Simulation summary

## Al1 B1 Be1 (F4̄3m)
r2SCAN+rVV10 results
magnetic moment: 0.00 μB per formula unit

## LiBa2GaO4 (Cmc21)
DFT (r2SCAN) results
magnetic moment: 0.00 μB per formula unit

## Ba3 K1 Na5 O6 (P2₁/m)
r2SCAN+rVV10 results
magnetic moment: 0.00 μB per formula unit

## SrCeVO4 (I4mm)
r2SCAN+U results
magnetic moment: 0.00 μB per formula unit